DFT results

monoclinic Sr5CaS6 (strontium calcium sulfide) [#12], T = 600 K by r2SCAN+rVV10 → frequency at 50% cumulative lattice thermal conductivity for 100 nm grains 70 cm⁻¹, frequency at 90% cumulative lattice thermal conductivity for 100 nm grains 141 cm⁻¹
triclinic C3H16Cd2N2O14S3 [#2] by HSE06 hybrid DFT → calculated bandgap 6.2 eV
orthorhombic Tb2GeB2O8 [#60], T = 300 K by r2SCAN meta-GGA → κ_L along a in a single 100 nm grain 3.9 W/mK, κ_L ∥ b (within one 100 nm grain) 4.8 W/mK, c-axis κ_ph within one 100 nm crystallite 2.8 W/mK
Cu2GeTe4 [I-42m] by r2SCAN+rVV10 → color coordinate L* 54, a* value 7, b* coordinate in CIELAB colour space -11, CIELAB chroma 13
triclinic Li3ZnNb4O12 (lithium zinc niobium oxide) [#1], (001)-oriented surface by r2SCAN meta-GGA → γ_surf 1.0 J/m²
hexagonal intermetallic InBi [#186] by r2SCAN+rVV10 → magnitude of the Bi quadrupole coupling constant 19.7 MHz, highest NQR transition frequency for Bi 3.28 MHz
monoclinic LiTlCl4 (lithium thallium chloride) [#12] by r2SCAN+rVV10 → nearest-neighbour bond length d(Tl–Cl) 2.48 Å, nearest-neighbour bond length d(Li–Cl) 2.54 Å
Pd3InSb2 [P21/m] by r2SCAN meta-GGA → PDOS(E_F) of palladium 4d orbitals per eV per atom of Pd 0.18, PDOS(E_F) of indium 5s orbitals per eV per atom of In 0.076, PDOS(E_F) of indium 5p orbitals per eV per atom of In 0.18, PDOS(E_F) of antimony 5s orbitals per eV per atom of Sb 0.075, PDOS(E_F) of antimony 5p orbitals per eV per atom of Sb 0.40